Computed values

Formula	Symmetry	Method	Formation energy relative to the convex hull [meV per atom]	D_calc [g cm⁻³]
Co3V(PO4)4	Pm	r²SCAN+U	78	3.75